Calculated properties

formula & space group & system & method & median τ$_{ph}$ (heat carriers, lowest-κ direction) [ps] \\
\hline
RaPbSi$_2$O$_6$ & Cmcm & for T = 300 K & r2SCAN & 8.9 \\